## Ag3BiSe4 (P-43m, #215)
MS2 results
volume of the conventional unit cell: 222.5 Å³
number of atoms in the cell: 8
volume per atom: 27.82 Å³

## FeCoPt6Ni4 (I4/mmm)
MACE-MPA-0 (machine-learned potential) results
volume of the conventional unit cell: 325.6 Å³
number of formula units Z: 2